First-principles data

Task: estimate the HSE06 + spin-orbit coupling result for electrons as charge carriers in monoclinic SrSb2O4 (C2/m).
Answer: max. power factor/τ (T = 300 K) 10 ×10¹⁰ W/(m K² s), max. power factor/τ (T = 600 K) 30 ×10¹⁰ W/(m K² s) and max. power factor/τ (T = 900 K) 47 ×10¹⁰ W/(m K² s)

Q: What does HSE06 + spin-orbit coupling give for holes in triclinic ZnGaAlTeSe3 (P1)?
A: The max. power factor/τ (T = 300 K) is 9.9 ×10¹⁰ W/(m K² s), the max. power factor/τ (T = 600 K) is 29 ×10¹⁰ W/(m K² s) and the max. power factor/τ (T = 900 K) is 46 ×10¹⁰ W/(m K² s).